DFT results

We ran r2SCAN+DMFT at 600 K with a fixed double counting on Zr4Co2In5 (P2/m) and found that its share of the density of states projected onto magnetic ions at the poorer gap edge in dynamical mean-field theory (0 if there is no gap or a wide band sets it) is 0.00 %.
When Ga8CrTi15 (P-6m2) (double counting: fixed, bands: pbesol, kelvin: 600) is calculated with PBEsol+DMFT at 600 K with a fixed double counting, the share of the density of states projected onto magnetic ions at the poorer gap edge in dynamical mean-field theory (0 if there is no gap or a wide band sets it) is 0.00 %.
When Ni3Fe4 (P-1) is calculated with PBEsol+DMFT at 600 K with a fixed double counting, the share of the density of states projected onto magnetic ions at the poorer gap edge in dynamical mean-field theory (0 if there is no gap or a wide band sets it) is 0.00 %.
We ran r2SCAN+DMFT at 600 K with a fixed double counting on Fe3Al8 (C2/c) and found that its share of the density of states projected onto magnetic ions at the poorer gap edge in dynamical mean-field theory (0 if there is no gap or a wide band sets it) is 0.00 % and its average long-lived magnetic moment of the Fe atoms from DMFT is 0.14 μ_B.
We ran r2SCAN+DMFT at 600 K with J = 1 eV and a fixed double counting on Mn2VGe (Fm-3m) (j: 1.0, double counting: fixed, kelvin: 600) and found that its share of the density of states projected onto magnetic ions at the poorer gap edge in dynamical mean-field theory (0 if there is no gap or a wide band sets it) is 0.00 %.
We ran PBEsol+DMFT at 600 K on GaRuO4 (P21/c) and found that its share of the density of states projected onto magnetic ions at the poorer gap edge in dynamical mean-field theory (0 if there is no gap or a wide band sets it) is 51 %.
When CaNiN (calcium nickel nitride) (P42/mmc) (double counting: fixed, bands: pbesol, kelvin: 600) is calculated with PBEsol+DMFT at 600 K with no U on the anions and a fixed double counting, the share of the density of states projected onto magnetic ions at the poorer gap edge in dynamical mean-field theory (0 if there is no gap or a wide band sets it) is 0.00 %.
We ran r2SCAN+DMFT at 600 K with a fixed double counting on MnRe4V3 (Im-3m) (double counting: fixed, bands: r2scan, kelvin: 600) and found that its share of the density of states projected onto magnetic ions at the poorer gap edge in dynamical mean-field theory (0 if there is no gap or a wide band sets it) is 0.00 %.
When NiVAs (Pnma) is calculated with PBEsol+DMFT at 600 K with a fixed double counting, the share of the density of states projected onto magnetic ions at the poorer gap edge in dynamical mean-field theory (0 if there is no gap or a wide band sets it) is 0.00 %.
We ran r2SCAN+DMFT at 600 K with U = 7 eV and a fixed double counting on Pd11Ni2Sb2 (C2/m) (u: 7.0, double counting: fixed, bands: r2scan, kelvin: 600) and found that its share of the density of states projected onto magnetic ions at the poorer gap edge in dynamical mean-field theory (0 if there is no gap or a wide band sets it) is 0.00 %.
We ran r2SCAN+DMFT at 600 K with a fixed double counting on L12 TiCo3 (Pm-3m) (double counting: fixed, bands: r2scan, kelvin: 600) and found that its share of the density of states projected onto magnetic ions at the poorer gap edge in dynamical mean-field theory (0 if there is no gap or a wide band sets it) is 0.00 %.
When CoFe7Li8As8 (P-4m2) (double counting: fixed, bands: r2scan, kelvin: 600) is calculated with r2SCAN+DMFT at 600 K with a fixed double counting, the share of the density of states projected onto magnetic ions at the poorer gap edge in dynamical mean-field theory (0 if there is no gap or a wide band sets it) is 0.00 %.
When TaFeB (P-62m) is calculated with r2SCAN+DMFT at 600 K with a fixed double counting, the share of the density of states projected onto magnetic ions at the poorer gap edge in dynamical mean-field theory (0 if there is no gap or a wide band sets it) is 0.00 % and the average long-lived magnetic moment of the Fe atoms from DMFT is 0.39 μ_B.
When O3-potassium chromium disulfide (double counting: following, kelvin: 600) is calculated with r2SCAN+DMFT at 600 K, the share of the density of states projected onto magnetic ions at the poorer gap edge in dynamical mean-field theory (0 if there is no gap or a wide band sets it) is 67 %.
When AlMn8Ti7H2 (P4/mmm) (double counting: fixed, bands: r2scan, kelvin: 600) is calculated with r2SCAN+DMFT at 600 K with a fixed double counting, the share of the density of states projected onto magnetic ions at the poorer gap edge in dynamical mean-field theory (0 if there is no gap or a wide band sets it) is 0.00 %.
When Nb3Te4 (P63/m) is calculated with r2SCAN+DMFT at 600 K with a fixed double counting, the share of the density of states projected onto magnetic ions at the poorer gap edge in dynamical mean-field theory (0 if there is no gap or a wide band sets it) is 0.00 %.